DFT results

According to MACE-MPA-0+D3(BJ) (machine-learned potential), LiInO2 [R-3m] has an average volume per atom of 10.9 Å³/atom.

According to GGA-PBEsol, Ti2Mo2N3 [C2/m] has an average volume per atom of 10.6 Å³/atom.

At the r2SCAN+U+rVV10 level, Cs3LiMn2Br9 [P-3m1, #164] shows an average volume per atom of 30.2 Å³/atom.

At the r²SCAN level, Y3Sc3NiTe2 [P-62m, #189] shows an average volume per atom of 24.3 Å³/atom.

At the r²SCAN level, Mn2GeO4 [I-42d, #122] shows an average volume per atom of 13.0 Å³/atom.

According to r2SCAN+rVV10, Ge2ClF3 [P212121, #19] has an average volume per atom of 18.4 Å³/atom.

At the r²SCAN level, Hf2Ti3Ir [R-3m, #166] shows an average volume per atom of 18.0 Å³/atom.

At the r2SCAN+rVV10 level, C15H18FeLiN [P-1, #2] shows an average volume per atom of 8.2 Å³/atom.

At the r²SCAN level, GdGe39SbSe32S7 [P1, #1] shows an average volume per atom of 25.1 Å³/atom.

According to HSE, InSc2Hf [P4/mmm, #123] has an average volume per atom of 23.0 Å³/atom.

At the r²SCAN level, V12P7 [P-6, #174] shows an average volume per atom of 12.6 Å³/atom.

At the r²SCAN level, Nb6AuIn [P4/mmm, #123] shows an average volume per atom of 18.1 Å³/atom.